Computed values

* scheelite-type sodium periodate (space group #88), wavelength: 248, thickness: 2000, diameter: 80, bias: 5, gap: HSE06, bands: semilocal: HSE06, with r2SCAN's spin-orbit correction computed photodiode E<sub>g</sub> 3.87 eV
* Cd<sub>3</sub>TeSe<sub>2</sub> (space group #43): HSE06, with r2SCAN's spin-orbit correction computed photodiode E<sub>g</sub> 1.28 eV